Simulation summary

Be$_2$Br$_6$Sr (C2/m) | rev-vdW-DF2 | unit cell volume: 505.1 Å³ | number of atoms in the cell: 18
Al$_3$Ti$_2$ (P4/m) | r2SCAN | unit cell volume: 159.0 Å³ | number of formula units Z: 2
Al$_2$AsIn$_2$P$_3$ (Fmm2) | r2SCAN | unit cell volume: 754.0 Å³ | number of atoms in the cell: 32
CTaV (P3m1) | revPBE | unit cell volume: 38.07 Å³ | number of atoms in the cell: 3
Ba$_2$CaSe$_4$Sr (P2/m) | WC | unit cell volume: 251.1 Å³ | number of formula units Z: 1
CoAu2In3 (P3m1) | PET-OMat-S (machine-learned potential) (remark: doubtful: it relaxed to a cell whose proportions differ from the given one's by over 8%) | unit cell volume: 125.8 Å³ | number of formula units Z: 1
Ag$_2$AlCuF$_6$ (C2/m) | r2SCAN | unit cell volume: 261.8 Å³ | number of atoms in the cell: 20 | volume per atom: 13.09 Å³
bismuth vanadate (BiVO$_4$) (Pbcn) | HSE06 | unit cell volume (24 atoms): 321.7 Å³ | volume per atom: 13.40 Å³
Au$_2$Ga$_2$MgSr (P$\bar{3}$m1) | PBEsol | unit cell volume (6 atoms): 125.9 Å³ | volume per atom: 20.98 Å³
CsCl-type YZn | PBEsol | unit cell volume: 43.47 Å³ | number of formula units Z: 1
Ca$_5$Ga$_3$Zn$_3$ (Amm2) | r2SCAN+rVV10 | unit cell volume (Z = 2): 532.2 Å³
SeTeZn$_2$ (R3m) | LAK | unit cell volume (hexagonal axes, 12 atoms): 323.6 Å³ | volume per atom: 26.97 Å³